1. monoclinic Al2As3GaInSb [Pm]: DFT-PBEsol cell volume V 205.0 Å³, number of formula units Z 1